Simulation summary

| formula | space group | theory | remark | result |
|---|---|---|---|---|
| Mo₃BN₅ | P1, No. 1 | r2SCAN meta-GGA | - | unit cell volume 838.8 Å³; number of atoms in the cell 72; volume per atom 11.65 Å³ |
| calcium chromium rhenium oxide (Ca₂CrRe₂O₁₂) | C2/c, No. 15 | r2SCAN meta-GGA | - | unit cell volume (68 atoms) 947.9 Å³; volume per atom 13.94 Å³ |
| ScPd intermetallic | Pm3̄m, No. 221 | rev-vdW-DF2 | - | unit cell volume (2 atoms) 35.50 Å³; volume per atom 17.75 Å³ |
| calcium silver iron oxide (Ca₂AgFeO₆) | P2₁/c, No. 14 | r2SCAN+U | - | unit cell volume 229.2 Å³; number of formula units Z 2 |
| Sn₄Se₇S | R3m, No. 160 | MACE-MPA-0 (machine-learned potential) | - | unit cell volume (hexagonal axes) 988.0 Å³; number of formula units Z 3 |
| Li2GeF6 | P42/mnm | r2SCAN+rVV10 | - | unit cell volume (18 atoms) 178.7 Å³ |
| SrCaTiSnO₆ | I4̄, No. 82 | GGA-PBEsol | - | unit cell volume (Z = 2) 243.1 Å³; volume per atom 12.15 Å³ |
| LuS3 | Cmcm | r2SCAN+rVV10 | - | unit cell volume (Z = 4) 299.0 Å³; volume per atom 18.69 Å³ |
| cesium erbium sulfide (CsErS₂) | R3̄m, No. 166 | r2SCAN+rVV10 | - | unit cell volume (hexagonal axes, Z = 3) 335.2 Å³; volume per atom 27.93 Å³ |
| nickel iron sulfide (NiFeS₂) | P4̄m2, No. 115 | r2SCAN+rVV10 | doubtful | unit cell volume (4 atoms) 68.58 Å³ |
| PtAu2O5 | Pmma | r2SCAN meta-GGA | - | unit cell volume (16 atoms) 231.8 Å³; volume per atom 14.49 Å³ |
| Au | - | rSCAN | - | unit cell volume 70.15 Å³; number of atoms in the cell 4; volume per atom 17.54 Å³ |